| formula | symmetry | functional | remark | net magnetic moment [μB per formula unit] |
|---|---|---|---|---|
| Pb2MgF6 | P-3m1 | r2SCAN+rVV10 | - | 0.00 |
| ScV3As5 | P-62m | revPBE | another spin order may be lower | 2.93 |
| V3PdZn8 | P4/mmm | LDA | not the ground state | 0.63 |
| SrNiO2 | Pnma | PBE | other calculations of this phase find no net moment | 1.38 |
| MoMn3Ga2C2 | P3m1 | r2SCAN | - | 0.00 |
| ScZrF7 | Imm2 | r2SCAN+rVV10 | - | 0.00 |
| Sc2Co3Ni5 | C2/m | r2SCAN | - | 6.05 |
| KYNi6O8 | R-3 | PBE+U | - | 0.00 |
| Cs2BaNpO5 | Immm | r2SCAN+U | - | 0.00 |
| Cd15Be4GaS20 | P1 | r2SCANh | - | 0.00 |
| Mg4La2NdAg4 | Immm | r2SCAN | another spin order may be lower | 4.00 |
| tetragonal As2O5 | - | HSE06 | - | 0.00 |